Calculated properties

| formula | symmetry | theory | electric field gradient Vzz at Sc [×10²¹ V/m²] | EFG asymmetry parameter η at the Sc site | magnitude of the Sc quadrupole coupling constant [MHz] | max. NQR freq. (Sc) [MHz] | electric field gradient Vzz at Rh [×10²¹ V/m²] | EFG asymmetry parameter η at the Rh site |
|---|---|---|---|---|---|---|---|---|
| Ga2Rh4ScZn | P4/mmm | DFT (r2SCAN) | -0.06 | 0.00 | 0.310 | 0.066 | -2.46 | 0.29 |